Calculated properties

formula & symmetry & system & method & remark & result \\
\hline
monoclinic Sr$_{2}$Bi$_{2}$O$_{2}$S$_{3}$ & C2/m, No. 12 & oxygen vacancy (VO) & DD-RSH-CAM & - & charge-state transition level (2+/0) referenced to the VBM 1.17 eV; charge-state transition level (2+/0) under the CBM 1.10 eV \\
anhydrite (anhydrous calcium sulfate) & Cmcm, No. 63 & sodium replacing calcium (NaCa) & HSE06 & further charges may be stable & charge-state transition level (0/-) referenced to the VBM 0.62 eV; charge-state transition level (0/-) under the CBM 7.47 eV \\
Sb2S6O21 & P-1 & interstitial H & r2SCAN+rVV10 with HSE06 band edges & - & charge-state transition level (+/-) referenced to the VBM 2.79 eV; charge-state transition level (+/-) under the CBM 3.19 eV \\
tetragonal Al$_{2}$Sn(BO$_{3}$)$_{2}$F$_{2}$ & I4$_{1}$/amd, No. 141 & nitrogen replacing oxygen (NO), Wyckoff site 16h, x = 0, y = 0.01, z = 0.88 & HSE06 & further charges may be stable & charge-state transition level (0/-) referenced to the VBM 1.15 eV; charge-state transition level (0/-) under the CBM 4.18 eV \\
monoclinic zirconium(IV) oxide & P2$_{1}$/c, No. 14 & strontium-calcium pair (SrZr–CaZr) & PBE0 & the host may rearrange around Ca_Zr–Sr_Zr(-2) & charge-state transition level (2-/4-) referenced to the VBM 2.46 eV \\
low quartz (silicon(IV) oxide) & - & germanium replacing silicon (GeSi) & DD-RSH-CAM & - & charge-state transition level (0/2-) referenced to the VBM 9.30 eV; charge-state transition level (0/2-) under the CBM 1.64 eV \\
orthorhombic BaLaAgSe$_{2}$S & Cmcm, No. 63 & nitrogen replacing selenium (NSe) & HSE06 & further charges may be stable & charge-state transition level (0/-) referenced to the VBM 0.71 eV; charge-state transition level (0/-) under the CBM 1.60 eV \\
double perovskite Sr$_{2}$ScSbO$_{6}$ & P2$_{1}$/c, No. 14 & nitrogen replacing oxygen (NO), 4e site (0.31, 0.23, 0.03) & r2SCAN with HSE06 band edges & - & charge-state transition level (+/0) referenced to the VBM 1.47 eV; charge-state transition level (+/0) under the CBM 4.23 eV; charge-state transition level (0/-) referenced to the VBM 2.30 eV; charge-state transition level (0/-) under the CBM 3.41 eV \\
orthorhombic perovskite lanthanum gallium oxide & - & gallium interstitial ($\mathrm{Ga_{i}}$) & DD-RSH-CAM & - & charge-state transition level (3+/+) referenced to the VBM 4.29 eV; charge-state transition level (3+/+) under the CBM 2.18 eV \\
chalcopyrite BeSnAs$_{2}$ & - & aluminum replacing tin (AlSn) & HSE06 & - & charge-state transition level (0/-) referenced to the VBM 0.03 eV; charge-state transition level (0/-) under the CBM 1.31 eV \\
A-type lanthanum sesquioxide & - & vacancy-hafnium pair (VLa–HfLa) & HSE06 & - & charge-state transition level (+/0) referenced to the VBM 0.71 eV; charge-state transition level (+/0) under the CBM 4.60 eV; charge-state transition level (0/2-) referenced to the VBM 1.68 eV; charge-state transition level (0/2-) under the CBM 3.63 eV; charge-state transition level (2-/3-) referenced to the VBM 5.05 eV; charge-state transition level (2-/3-) under the CBM 0.26 eV \\
Hg2ZnTe3 & Cc & Te on Zn's site & r2SCAN+rVV10 with HSE06 band edges & - & charge-state transition level (2+/+) referenced to the VBM 0.05 eV; charge-state transition level (2+/+) under the CBM 0.61 eV; charge-state transition level (+/0) referenced to the VBM 0.36 eV; charge-state transition level (+/0) under the CBM 0.30 eV \\
monoclinic SrAl$_{2}$GeO$_{6}$ & C2/c, No. 15 & nickel replacing aluminum (NiAl) & r2SCAN with HSE06 band edges & - & charge-state transition level (+/0) referenced to the VBM 0.91 eV; charge-state transition level (+/0) under the CBM 4.71 eV; charge-state transition level (0/-) referenced to the VBM 3.02 eV; charge-state transition level (0/-) under the CBM 2.59 eV \\
rhombohedral indium trifluoride (InF$_{3}$) & R-3c, No. 167 & zirconium replacing indium (ZrIn) & HSE06 & further charges may be stable & charge-state transition level (+/0) referenced to the VBM 6.26 eV; charge-state transition level (+/0) under the CBM 0.19 eV \\
cubic ZnBe$_{3}$Se$_{4}$ & P-43m, No. 215 & selenium-on-zinc antisite defect (SeZn) & r2SCAN with HSE06 band edges & further charges may be stable & charge-state transition level (2+/+) referenced to the VBM 0.45 eV; charge-state transition level (2+/+) under the CBM 3.11 eV; charge-state transition level (+/0) referenced to the VBM 1.05 eV; charge-state transition level (+/0) under the CBM 2.51 eV; charge-state transition level (0/2-) referenced to the VBM 2.25 eV; charge-state transition level (0/2-) under the CBM 1.31 eV \\
kappa-aluminum(III) oxide & - & titanium replacing aluminum (TiAl), Wyckoff position 4a (0.17, 0.03, 0) & HSE06 & - & charge-state transition level (+/0) referenced to the VBM 3.84 eV; charge-state transition level (+/0) under the CBM 3.16 eV; charge-state transition level (0/-) referenced to the VBM 6.15 eV; charge-state transition level (0/-) under the CBM 0.85 eV \\
cubic spinel trigermanium tetranitride & - & germanium interstitial ($\mathrm{Ge_{i}}$) & DD-RSH-CAM & further charges may be stable & charge-state transition level (4+/2+) referenced to the VBM 1.66 eV; charge-state transition level (4+/2+) under the CBM 2.17 eV; charge-state transition level (2+/0) referenced to the VBM 3.11 eV; charge-state transition level (2+/0) under the CBM 0.73 eV \\
monoclinic Ti$_{3}$O$_{3}$N$_{2}$ & Cm, No. 8 & oxygen-on-nitrogen antisite defect (ON), Wyckoff position 2a (0.82, 0, 0.06) & HSE06 & further charges may be stable & charge-state transition level (+/0) referenced to the VBM 2.77 eV; charge-state transition level (+/0) under the CBM 0.21 eV \\
rhombohedral MgCd$_{4}$S$_{5}$ & R3m, No. 160 & cadmium-on-magnesium antisite defect (CdMg) & DD-RSH-CAM & - & charge-state transition level (2+/0) referenced to the VBM 0.26 eV; charge-state transition level (2+/0) under the CBM 2.80 eV \\
hafnium zirconate (HfZrO$_{4}$) & Pc, No. 7 & yttrium-strontium pair (YHf–SrHf), modeled as an ordered alloy & r2SCAN & the host may rearrange around Sr_Hf–Y_Hf(+2); the host may rearrange around Sr_Hf–Y_Hf(+1) & charge-state transition level (2+/+) referenced to the VBM -0.18 eV \\
Sr4SeS3 & C2/m & S vacancy, site 2d at 0 0.5 0.5 & HSE06 & further charges may be stable & charge-state transition level (2+/+) referenced to the VBM 1.68 eV; charge-state transition level (2+/+) under the CBM 1.59 eV; charge-state transition level (+/0) referenced to the VBM 2.76 eV; charge-state transition level (+/0) under the CBM 0.51 eV \\
CaZrV2O8 & I-4m2 & Cr on Zr's site & r2SCAN with HSE06 band edges & - & charge-state transition level (+/0) referenced to the VBM 0.89 eV; charge-state transition level (+/0) under the CBM 3.09 eV; charge-state transition level (0/-) referenced to the VBM 1.88 eV; charge-state transition level (0/-) under the CBM 2.10 eV \\
monoclinic hafnium(IV) oxide & P2$_{1}$/c, No. 14 & hydrogen-silicon pair ($\mathrm{H_{i}}$–$\mathrm{Si_{Hf}}$) & PBE0 & - & charge-state transition level (+/-) referenced to the VBM 3.85 eV \\
Ag2InAlTe4 & I-4 & Te vacancy & HSE06 & - & charge-state transition level (2+/0) referenced to the VBM 0.40 eV; charge-state transition level (2+/0) under the CBM 1.12 eV; charge-state transition level (0/-) referenced to the VBM 1.20 eV; charge-state transition level (0/-) under the CBM 0.32 eV; charge-state transition level (-/2-) referenced to the VBM 1.22 eV; charge-state transition level (-/2-) under the CBM 0.30 eV \\